First-principles data

MnFeGa12 (Amm2) by AM05 => D(E) averaged from about 0.4 eV below to about 0.4 eV above EF 0.385 states/eV per atom
NiFeRh2Zr8 (P422, #89), 1/1 SL by HSE06 => D(E) averaged from about 0.4 eV below to about 0.4 eV above EF 0.830 states/eV per atom
Sn4Au3AgLa2 (P-4m2, #115), neutral gold-on-lanthanum antisite defect, supercell size: 30 atoms by optPBE-vdW => D(E) averaged from about 0.4 eV below to about 0.4 eV above EF 0.397 states/eV per atom
In2Bi2AgAu3 (Pmmm, #47) by r2SCAN => D(E) averaged from about 0.4 eV below to about 0.4 eV above EF 0.382 states/eV per atom
Au2TiSc (Pmm2, #25), 1/1 SL by HSEsol => D(E) averaged from about 0.4 eV below to about 0.4 eV above EF 0.442 states/eV per atom, spin polarisation of the electronic states near the Fermi level -8.08 %, highest Γ-point phonon frequency of the simulation cell 229.4 1/cm, highest spin magnetic moment among all atomic sites 0.827 Bohr magnetons
Ta2MoSe4Te2 (P3m1), neutral Ta vacancy (site 1 of 2), 36-atom cell by rVV10 (remark: doubtful: the cells may differ in a second way, such as a distortion that only some of them made, so their differences needn't come from the stated change) => D(E) averaged from about 0.4 eV below to about 0.4 eV above EF 0.603 states/eV per atom
Mo2Nb3HfN6 (P3m1, #156) by r²SCAN+SOC => D(E) averaged from about 0.4 eV below to about 0.4 eV above EF 0.405 states/eV per atom
Al5Ni2TaTi2 (P4/mbm, #127) by HSE06 => D(E) averaged from about 0.4 eV below to about 0.4 eV above EF 0.458 states/eV per atom
Hf4Ti2Al3C3 (C2/c), Ge substituting for C (site 2 of 2), 1 in 6 by r²SCAN+SOC => D(E) averaged from about 0.4 eV below to about 0.4 eV above EF 0.396 states/eV per atom
Ag3LaO4 (Pm-3n, #223), in the LaCu3O4 lattice by PBEsol => D(E) averaged from about 0.4 eV below to about 0.4 eV above EF 0.296 states/eV per atom
WCr3Sb8 (P422, #89), -3.6% biaxial strain parallel to (110) by HSE06 => D(E) averaged from about 0.4 eV below to about 0.4 eV above EF 0.401 states/eV per atom, spin polarisation of the electronic states near the Fermi level 22.59 %, highest spin magnetic moment among all atomic sites 4.035 Bohr magnetons, ΔE vs. the undeformed cell 29.20 meV atom⁻¹, average of the two in-plane principal stresses (tension taken as positive) -6.245 GPa
Al4GaP4Sb (Cm, #8), neutral phosphorus vacancy (site 1 of 4), supercell size: 30 atoms by PBEsol => D(E) averaged from about 0.4 eV below to about 0.4 eV above EF 0.132 states/eV per atom
In3Al2GaN5As (Cm), -0.5% uniaxial strain along [010] by r2SCAN => D(E) averaged from about 0.4 eV below to about 0.4 eV above EF 0.076 states/eV per atom, ΔE vs. the undeformed cell 0.223 meV atom⁻¹, applied uniaxial stress (σ > 0 for tension) -0.874 GPa
InHf4 (Immm, #71) by r2SCAN => D(E) averaged from about 0.4 eV below to about 0.4 eV above EF 0.892 states/eV per atom, highest Γ-point phonon frequency of the simulation cell 153.4 1/cm
Al3CuZr3Ge2 (P-62m, #189), neutral germanium vacancy, supercell size: 27 atoms by LDA => D(E) averaged from about 0.4 eV below to about 0.4 eV above EF 0.563 states/eV per atom
Mg3TiRh4 (P4/mmm) by LDA => D(E) averaged from about 0.4 eV below to about 0.4 eV above EF 0.424 states/eV per atom
TiV3Si2C6 (P3m1) by r2SCAN (remark: doubtful: the average over energy may be far from the value at the Fermi level itself, and can even change the other way) => D(E) averaged from about 0.4 eV below to about 0.4 eV above EF 0.367 states/eV per atom
Al3MoTi4 (P4/mmm, #123), lead-for-aluminum substitution (site 2 of 3), 1/12 substitution by r²SCAN+SOC => D(E) averaged from about 0.4 eV below to about 0.4 eV above EF 0.757 states/eV per atom
AuNi5Te8 (I-4m2) by HSE06 => D(E) averaged from about 0.4 eV below to about 0.4 eV above EF 0.465 states/eV per atom
Ge2BiAsSe2 (Cm, #8), 1/1 SL by TM => D(E) averaged from about 0.4 eV below to about 0.4 eV above EF 0.113 states/eV per atom
Pa3As4 (I-43d, #220) by r²SCAN+D3(BJ) => D(E) averaged from about 0.4 eV below to about 0.4 eV above EF 1.613 states/eV per atom
Al4Ir3Ru3Ti2 (Imm2, #44) by HSEsol => D(E) averaged from about 0.4 eV below to about 0.4 eV above EF 0.173 states/eV per atom
Pd2SbTe3 (P-3m1, #164) by r2SCAN => D(E) averaged from about 0.4 eV below to about 0.4 eV above EF 0.455 states/eV per atom, Hill-averaged shear modulus GH 26.37 GPa, aggregate Young's modulus Y (VRH) 68.91 GPa, single-crystal elastic constant C11 104.1 GPa, single-crystal elastic constant C12 46.38 GPa, single-crystal elastic constant C13 41.64 GPa
MnNiN2 (I-42d), Zn substituting for Ni, 1 in 8 by r2SCAN => D(E) averaged from about 0.4 eV below to about 0.4 eV above EF 0.665 states/eV per atom